Simulation summary

Compound & Symmetry & System & Functional & Remark & Result & experiment \\
\hline
Ni3Sn4 in which zinc replaces 1 of 9 nickel atoms & - & - & r2SCAN & - & relative volume of formation -11.4 %; ΔH_f -0.212 eV/atom; E_hull (compound itself excluded from the hull) 0.0102 eV/atom & - \\
Mg6InSn12 & R-3 & - & r2SCAN & - & energy above the convex hull 205 meV atom⁻¹; atomisation energy per atom 2.64 eV atom⁻¹; DOS at the Fermi level 0.46 per eV per atom; γ_bare 20.5 mJ/(mol K²); mass per unit volume 5.76 g/cm³; formation energy per atom including spin-orbit coupling 0.083 eV atom⁻¹ & - \\
Sr2P2S6 & P21/c & - & r2SCAN & - & constant-volume heat capacity at 50 K 63 J/(mol K); constant-volume heat capacity at 100 K 129 J/(mol K); constant-volume heat capacity at 200 K 189 J/(mol K); constant-volume heat capacity at 298 K 215 J/(mol K); constant-volume heat capacity at 600 K 239 J/(mol K); constant-volume heat capacity at 1000 K 246 J/(mol K) & - \\
LaY2Al3 & P4/mmm & - & r2SCAN & - & energy above the convex hull 53 meV atom⁻¹; atomisation energy per atom 4.25 eV atom⁻¹; DOS at the Fermi level 0.39 per eV per atom; γ_bare 5.52 mJ/(mol K²); mass per unit volume 4.44 g/cm³ & - \\
VPd2Pt & P4/mmm & -0.8% biaxial strain in the (100) plane & PBEsol+DMFT & - & γ 49.56 mJ/(mol K²) & - \\
Ca2Au3Al4Ge & P-4m2 & - & r2SCAN & - & energy above the convex hull 41 meV atom⁻¹; atomisation energy per atom 3.88 eV atom⁻¹; DOS at the Fermi level 0.41 per eV per atom; γ_bare 9.8 mJ/(mol K²); mass per unit volume 7.04 g/cm³; formation energy per atom including spin-orbit coupling -0.639 eV atom⁻¹ & - \\
GeI2 & P6_3mc & - & r²SCAN+rVV10 & - & constant-volume heat capacity at 50 K 48.9 J/(mol K); constant-volume heat capacity at 100 K 66.0 J/(mol K); constant-volume heat capacity at 200 K 72.3 J/(mol K); constant-volume heat capacity at 298 K 73.8 J/(mol K); constant-volume heat capacity at 600 K 74.4 J/(mol K); constant-volume heat capacity at 1000 K 74.7 J/(mol K) & - \\
BaAg2In3 & C2/m & - & r2SCAN & - & energy above the convex hull 41 meV atom⁻¹; atomisation energy per atom 2.85 eV atom⁻¹; DOS at the Fermi level 0.37 per eV per atom; γ_bare 5.28 mJ/(mol K²); mass per unit volume 7.34 g/cm³ & - \\
AuIn2 & Fm-3m & - & r2SCAN & - & orientation-averaged linear thermal expansion coefficient α_L(300 K) 19.27 10⁻⁶/K; average Grüneisen parameter at 300 K 2.240; isobaric heat capacity C_p at T = 300 K 77.01 J/(mol K); entropy S at T = 298.15 K 140.58 J/(mol K) & - \\
BaCdO2 & Pnma & - & r2SCAN & - & phonon contribution to the entropy (T = 50 K) 12.8 J/(mol K); phonon contribution to the entropy (T = 100 K) 40.0 J/(mol K); phonon contribution to the entropy (T = 200 K) 87.2 J/(mol K); phonon contribution to the entropy (T = 298 K) 121.2 J/(mol K); phonon contribution to the entropy (T = 600 K) 186.8 J/(mol K); phonon contribution to the entropy (T = 1000 K) 237.2 J/(mol K) & - \\
TaNbC2 & R-3m & - & r2SCAN & - & energy above the convex hull 18 meV atom⁻¹; atomisation energy per atom 8.07 eV atom⁻¹; DOS at the Fermi level 0.33 per eV per atom; γ_bare 3.12 mJ/(mol K²); mass per unit volume 11.06 g/cm³; formation energy per atom including spin-orbit coupling -0.664 eV atom⁻¹ & - \\
Nd3B2N4 & Immm & - & r2SCAN & - & energy above the convex hull 0.0 meV atom⁻¹; DOS at the Fermi level 0.11 per eV per atom; γ_bare 2.34 mJ/(mol K²); mass per unit volume 7.01 g/cm³ & density 7.13 g/cm³ (orthorhombic, calculated from X-ray cell) \\
amorphous Ni80Si20 & - & - & r2SCAN & a learned potential made the glass; some cells are partly ordered & vibrational entropy (300 K) 3.39 k_B per atom; zero-point energy 40.7 meV atom⁻¹ & - \\
Sc5CSe2 & Pbam & - & r2SCAN & - & energy above the convex hull 65 meV atom⁻¹; atomisation energy per atom 5.20 eV atom⁻¹; DOS at the Fermi level 0.56 per eV per atom; γ_bare 10.64 mJ/(mol K²); mass per unit volume 4.41 g/cm³ & - \\
Ca2La4Sb3O2 & I4/mmm & - & r²SCAN+rVV10 & - & energy above the convex hull 81 meV atom⁻¹; atomisation energy per atom 5.19 eV atom⁻¹; DOS at the Fermi level 0.25 per eV per atom; γ_bare 6.4 mJ/(mol K²); mass per unit volume 5.65 g/cm³; formation energy per atom including spin-orbit coupling -1.964 eV atom⁻¹ & - \\
TiRu4In & F-43m & - & PBEsol+DMFT & - & γ 16.200 mJ/(mol K²) & - \\